Computed values

| Formula | Symmetry | Case | Theory | Result |
|---|---|---|---|---|
| orthorhombic Fe<sub>4</sub>CoNi<sub>2</sub> | Fmm2 | - | GGA-PBEsol | volume 11 Å³ per atom |
| trigonal Sr<sub>3</sub>Ga<sub>3</sub>SbSi<sub>2</sub>O<sub>14</sub> | P321 | Sr vacancy | r2SCAN with HSE06 band edges | transition level above valence band (-1/-2) 2.00 eV; transition level below conduction band (-1/-2) 3.51 eV |